Calculated properties

Task: estimate the r2SCAN+rVV10 result for Pu2Cl8F (P-1).
Answer: highest spin moment in any atom-centred sphere 3.63 μ_B

Task: estimate the r2SCAN+U result for monoclinic RbCrF4 (C2/c, No. 15).
Answer: highest spin moment in any atom-centred sphere 2.37 μ_B, average spin splitting in the highest 1 eV of occupied states 0.003 eV, average spin splitting within 1 eV above the conduction band minimum 0.005 eV and energy of the most stable non-altermagnetic spin configuration with respect to the most stable altermagnetic one 0.1 meV per magnetic atom

Q: What does r2SCAN+U give for monoclinic Ag2CoF6 (P21/c, No. 14)?
A: The highest spin moment in any atom-centred sphere is 3.06 μ_B and the energy of the most stable non-altermagnetic spin configuration with respect to the most stable altermagnetic one is -7.2 meV per magnetic atom.

Task: estimate the r2SCAN result for orthorhombic GdCo2In (Pmma, No. 51).
Answer: highest spin moment in any atom-centred sphere 7.15 μ_B and energy of the most stable non-altermagnetic spin configuration with respect to the most stable altermagnetic one -180 meV per magnetic atom

Q: What does r2SCAN+rVV10 give for rhombohedral KGdS2 (R-3m, No. 166)?
A: The highest spin moment in any atom-centred sphere is 6.97 μ_B.

Task: estimate the r2SCAN result for GdLuO3 (Pnma).
Answer: highest spin moment in any atom-centred sphere 6.85 μ_B and energy of the most stable non-altermagnetic spin configuration with respect to the most stable altermagnetic one -0.4 meV per magnetic atom

Q: What does r2SCAN+rVV10 give for Ti3OsSe8 (C2/m)?
A: The highest spin moment in any atom-centred sphere is 0.74 μ_B.

Task: estimate the r2SCAN result for tetragonal Sr2MnRh4As3 (P-4m2, No. 115).
Answer: highest spin moment in any atom-centred sphere 3.75 μ_B

Task: estimate the r2SCAN result for full-Heusler Ru2CrAl (Fm-3m).
Answer: highest spin moment in any atom-centred sphere 1.67 μ_B

Task: estimate the r2SCAN result for VPt (P4/mmm).
Answer: highest spin moment in any atom-centred sphere 1.10 μ_B

Q: What does r2SCAN give for monoclinic Sc2Mn3Si4 (P21/c, No. 14)?
A: The highest spin moment in any atom-centred sphere is 2.85 μ_B and the energy of the most stable non-altermagnetic spin configuration with respect to the most stable altermagnetic one is -8.3 meV per magnetic atom.

Q: What does r2SCAN give for hexagonal Lu3Mn3Ga2Si (P-62m, No. 189)?
A: The highest spin moment in any atom-centred sphere is 3.75 μ_B.

Task: estimate the r2SCAN result for tetragonal CaFe2As2 (I4/mmm, No. 139).
Answer: highest spin moment in any atom-centred sphere 2.80 μ_B
When it is measured, the ordered moment is 0.8 μB (for Fe).

Q: What does r2SCAN give for cubic NbMn4In (F-43m, No. 216)?
A: The highest spin moment in any atom-centred sphere is 2.84 μ_B and the energy of the most stable non-altermagnetic spin configuration with respect to the most stable altermagnetic one is -65 meV per magnetic atom.

Q: What does r2SCAN+U give for Ca5CuO6 (C2/m)?
A: The highest spin moment in any atom-centred sphere is 0.67 μ_B.

Task: estimate the r2SCAN result for CeMg3 (Fm-3m).
Answer: highest spin moment in any atom-centred sphere 1.13 μ_B
Experimentally, CeMg3 (Fm-3m) has an ordered moment of 0.59 μB (DO3 type, for Ce, 2 K, neutron diffraction).